{"formula": "Sc-Ti-Ru compound ScTi2Ru", "sg": "Immm, orthorhombic", "xc": "r2SCAN", "modulus of the titanium nuclear quadrupole coupling e²Qq/h [MHz]": 17.1, "highest-frequency Ti NQR line [MHz]": 3.46, "electric field gradient Vzz at Ru [×10²¹ V/m²]": 6.52, "electric field gradient asymmetry η at the ruthenium nucleus": 0.17, "modulus of the ruthenium nuclear quadrupole coupling e²Qq/h [MHz]": 72.5, "highest-frequency Ru NQR line [MHz]": 21.6}
{"formula": "barium cerium zirconium sulfide Ba3CeZrS6", "sg": "R-3c, rhombohedral", "xc": "r2SCAN+rVV10", "modulus of the zirconium nuclear quadrupole coupling e²Qq/h [MHz]": 31.0, "highest-frequency Zr NQR line [MHz]": 9.29, "electric field gradient Vzz at S [×10²¹ V/m²]": -1.21, "electric field gradient asymmetry η at the sulfur nucleus": 0.30, "modulus of the sulfur nuclear quadrupole coupling e²Qq/h [MHz]": 2.03, "highest-frequency S NQR line [MHz]": 1.03}
{"formula": "SrMgAg", "sg": "P-62m", "xc": "r2SCAN", "modulus of the magnesium nuclear quadrupole coupling e²Qq/h [MHz]": 2.54, "highest-frequency Mg NQR line [MHz]": 0.691}
{"formula": "Mg-Ni-Rh-In compound Mg3NiRh2In3", "sg": "P-62m, hexagonal", "xc": "r2SCAN", "modulus of the nickel nuclear quadrupole coupling e²Qq/h [MHz]": 4.92, "highest-frequency Ni NQR line [MHz]": 2.46, "electric field gradient Vzz at In [×10²¹ V/m²]": 10.1, "electric field gradient asymmetry η at the indium nucleus": 0.59, "modulus of the indium nuclear quadrupole coupling e²Qq/h [MHz]": 188, "highest-frequency In NQR line [MHz]": 30.5}
{"formula": "TaW5Mo2", "sg": "Pbam", "xc": "r2SCAN", "modulus of the molybdenum nuclear quadrupole coupling e²Qq/h [MHz]": 0.362, "highest-frequency Mo NQR line [MHz]": 0.103}
{"formula": "barium osmium oxide BaOs2O6", "sg": "P-31m, trigonal", "xc": "r2SCAN", "modulus of the oxygen nuclear quadrupole coupling e²Qq/h [MHz]": 2.94, "highest-frequency O NQR line [MHz]": 0.827}
{"formula": "magnesium scandium zirconium nitride MgSc3Zr2N6", "sg": "C2/m, monoclinic", "xc": "r2SCAN", "modulus of the zirconium nuclear quadrupole coupling e²Qq/h [MHz]": 4.87, "highest-frequency Zr NQR line [MHz]": 1.45}
{"formula": "NaLu(CO3)2", "sg": "C2/c, monoclinic", "xc": "r2SCAN", "modulus of the lutetium nuclear quadrupole coupling e²Qq/h [MHz]": 738, "highest-frequency Lu NQR line [MHz]": 153, "electric field gradient Vzz at C [×10²¹ V/m²]": 3.04, "electric field gradient asymmetry η at the carbon nucleus": 0.05}
{"formula": "C12H24Cl4CuN6O8S2", "sg": "P-1, triclinic", "xc": "r2SCAN+rVV10", "modulus of the sulfur nuclear quadrupole coupling e²Qq/h [MHz]": 2.31, "highest-frequency S NQR line [MHz]": 1.18}
{"formula": "Ba2Pt6GeB", "sg": "R-3m", "xc": "r2SCAN", "modulus of the germanium nuclear quadrupole coupling e²Qq/h [MHz]": 48.9, "highest-frequency Ge NQR line [MHz]": 8.15, "electric field gradient asymmetry η at the boron nucleus": 0.00}
{"formula": "La-Ni-Pt-Al compound La2NiPt3Al4", "sg": "P-4m2, tetragonal", "xc": "r2SCAN", "modulus of the nickel nuclear quadrupole coupling e²Qq/h [MHz]": 8.39, "highest-frequency Ni NQR line [MHz]": 4.20}
{"formula": "sodium lithium uranium iodide NaLiUI6", "sg": "P-31c, trigonal", "xc": "r2SCAN+U", "modulus of the lithium nuclear quadrupole coupling e²Qq/h [MHz]": 0.0057, "highest-frequency Li NQR line [MHz]": 0.0028, "electric field gradient Vzz at I [×10²¹ V/m²]": 14.6, "electric field gradient asymmetry η at the iodine nucleus": 0.95, "modulus of the iodine nuclear quadrupole coupling e²Qq/h [MHz]": 242, "highest-frequency I NQR line [MHz]": 64.6}
{"formula": "barium nickel silicide BaNiSi2", "sg": "Pmmn, orthorhombic", "xc": "r2SCAN", "modulus of the nickel nuclear quadrupole coupling e²Qq/h [MHz]": 3.90, "highest-frequency Ni NQR line [MHz]": 1.95, "electric field gradient Vzz at Si [×10²¹ V/m²]": 0.85, "electric field gradient asymmetry η at the silicon nucleus": 0.05}
{"formula": "Zr-Cu-Zn compound Zr3Cu2Zn3", "sg": "P-62m, hexagonal", "xc": "r2SCAN", "modulus of the copper nuclear quadrupole coupling e²Qq/h [MHz]": 4.43, "highest-frequency Cu NQR line [MHz]": 2.22, "electric field gradient Vzz at Zn [×10²¹ V/m²]": -4.19, "electric field gradient asymmetry η at the zinc nucleus": 0.62, "modulus of the zinc nuclear quadrupole coupling e²Qq/h [MHz]": 12.4, "highest-frequency Zn NQR line [MHz]": 3.48}
{"formula": "cesium gallium iodide Cs4GaI5", "sg": "I4, tetragonal", "xc": "r2SCAN+rVV10", "modulus of the gallium nuclear quadrupole coupling e²Qq/h [MHz]": 16.2, "highest-frequency Ga NQR line [MHz]": 8.10}
{"formula": "Ta-Ni-Ir compound TaNi2Ir", "sg": "P4/mmm, tetragonal", "xc": "r2SCAN", "modulus of the nickel nuclear quadrupole coupling e²Qq/h [MHz]": 11.6, "highest-frequency Ni NQR line [MHz]": 6.23}
{"formula": "Ta-Mn-Al compound TaMnAl", "sg": "Imma, orthorhombic", "xc": "r2SCAN", "modulus of the manganese nuclear quadrupole coupling e²Qq/h [MHz]": 15.7, "highest-frequency Mn NQR line [MHz]": 4.67, "electric field gradient Vzz at Al [×10²¹ V/m²]": -1.30, "electric field gradient asymmetry η at the aluminum nucleus": 0.73, "modulus of the aluminum nuclear quadrupole coupling e²Qq/h [MHz]": 4.60, "highest-frequency Al NQR line [MHz]": 1.27}
{"formula": "rubidium sodium indium iodide RbNaIn2I8", "sg": "P-3, trigonal", "xc": "r2SCAN+rVV10", "modulus of the sodium nuclear quadrupole coupling e²Qq/h [MHz]": 0.239, "highest-frequency Na NQR line [MHz]": 0.120, "electric field gradient Vzz at In [×10²¹ V/m²]": -0.50, "electric field gradient asymmetry η at the indium nucleus": 0.00, "modulus of the indium nuclear quadrupole coupling e²Qq/h [MHz]": 9.35, "highest-frequency In NQR line [MHz]": 1.56}
{"formula": "Ti2MnNi2Al5", "sg": "P4/mbm", "xc": "r2SCAN", "modulus of the manganese nuclear quadrupole coupling e²Qq/h [MHz]": 10.1, "highest-frequency Mn NQR line [MHz]": 3.02, "electric field gradient Vzz at Ni [×10²¹ V/m²]": 2.85, "electric field gradient asymmetry η at the nickel nucleus": 0.91, "modulus of the nickel nuclear quadrupole coupling e²Qq/h [MHz]": 11.2, "highest-frequency Ni NQR line [MHz]": 6.31}
{"formula": "BaCa2RuO5", "sg": "Immm", "xc": "r2SCAN", "modulus of the calcium nuclear quadrupole coupling e²Qq/h [MHz]": 2.40, "highest-frequency Ca NQR line [MHz]": 0.478, "electric field gradient Vzz at Ru [×10²¹ V/m²]": -10.3, "electric field gradient asymmetry η at the ruthenium nucleus": 0.39, "modulus of the ruthenium nuclear quadrupole coupling e²Qq/h [MHz]": 114, "highest-frequency Ru NQR line [MHz]": 33.4}
{"formula": "Sr3B2N4", "sg": "Immm, orthorhombic", "xc": "r2SCAN", "modulus of the nitrogen nuclear quadrupole coupling e²Qq/h [MHz]": 0.923, "highest-frequency N NQR line [MHz]": 0.753}
{"formula": "potassium nickel zirconium sulfide K2Ni2ZrS4", "sg": "P-1, triclinic", "xc": "r2SCAN", "modulus of the nickel nuclear quadrupole coupling e²Qq/h [MHz]": 25.5, "highest-frequency Ni NQR line [MHz]": 12.8, "electric field gradient Vzz at Zr [×10²¹ V/m²]": -2.33, "electric field gradient asymmetry η at the zirconium nucleus": 0.73, "modulus of the zirconium nuclear quadrupole coupling e²Qq/h [MHz]": 9.91, "highest-frequency Zr NQR line [MHz]": 2.74}
{"formula": "MgI2·H2O", "sg": "Pnma, orthorhombic", "xc": "r2SCAN+rVV10", "modulus of the oxygen nuclear quadrupole coupling e²Qq/h [MHz]": 9.96, "highest-frequency O NQR line [MHz]": 2.80}
{"formula": "HgIn2IBr", "sg": "C2/m, monoclinic", "xc": "r2SCAN+rVV10", "modulus of the bromine nuclear quadrupole coupling e²Qq/h [MHz]": 113, "highest-frequency Br NQR line [MHz]": 63.3}
{"formula": "cesium lanthanum vanadium selenide CsLaVSe4", "sg": "P21/m, monoclinic", "xc": "r2SCAN+rVV10", "modulus of the lanthanum nuclear quadrupole coupling e²Qq/h [MHz]": 44.4, "highest-frequency La NQR line [MHz]": 8.84, "electric field gradient Vzz at V [×10²¹ V/m²]": -7.47, "electric field gradient asymmetry η at the vanadium nucleus": 0.36, "modulus of the vanadium nuclear quadrupole coupling e²Qq/h [MHz]": 9.39, "highest-frequency V NQR line [MHz]": 1.98}
{"formula": "niobium manganese boride NbMnB4", "sg": "P6/mmm, hexagonal", "xc": "r2SCAN", "modulus of the manganese nuclear quadrupole coupling e²Qq/h [MHz]": 17.1, "highest-frequency Mn NQR line [MHz]": 5.14, "electric field gradient Vzz at B [×10²¹ V/m²]": 0.64, "electric field gradient asymmetry η at the boron nucleus": 0.00, "modulus of the boron nuclear quadrupole coupling e²Qq/h [MHz]": 0.631, "highest-frequency B NQR line [MHz]": 0.316}
{"formula": "scandium hafnium phosphide ScHf2P", "sg": "Cmcm, orthorhombic", "xc": "r2SCAN", "modulus of the hafnium nuclear quadrupole coupling e²Qq/h [MHz]": 219, "highest-frequency Hf NQR line [MHz]": 46.5, "electric field gradient Vzz at P [×10²¹ V/m²]": -2.29, "electric field gradient asymmetry η at the phosphorus nucleus": 0.49}
{"formula": "Sc-Ni-Al compound ScNi9Al2", "sg": "P4/mmm, tetragonal", "xc": "r2SCAN", "modulus of the aluminum nuclear quadrupole coupling e²Qq/h [MHz]": 0.387, "highest-frequency Al NQR line [MHz]": 0.116}
{"formula": "potassium lanthanum titanium sulfide KLaTiS4", "sg": "P21/m, monoclinic", "xc": "r2SCAN+rVV10", "modulus of the lanthanum nuclear quadrupole coupling e²Qq/h [MHz]": 48.7, "highest-frequency La NQR line [MHz]": 10.2, "electric field gradient Vzz at Ti [×10²¹ V/m²]": -3.56, "electric field gradient asymmetry η at the titanium nucleus": 0.30, "modulus of the titanium nuclear quadrupole coupling e²Qq/h [MHz]": 21.3, "highest-frequency Ti NQR line [MHz]": 4.51}
{"formula": "Ba-Ag-Zn compound Ba2Ag3Zn2", "sg": "C2/m, monoclinic", "xc": "r2SCAN", "modulus of the zinc nuclear quadrupole coupling e²Qq/h [MHz]": 12.8, "highest-frequency Zn NQR line [MHz]": 3.75}
{"formula": "CuZnSeS", "sg": "R3m, rhombohedral", "xc": "r2SCAN", "modulus of the sulfur nuclear quadrupole coupling e²Qq/h [MHz]": 0.894, "highest-frequency S NQR line [MHz]": 0.447}
{"formula": "La-Ni compound LaNi", "sg": "Cmcm, orthorhombic", "xc": "r2SCAN", "modulus of the nickel nuclear quadrupole coupling e²Qq/h [MHz]": 15.0, "highest-frequency Ni NQR line [MHz]": 7.54}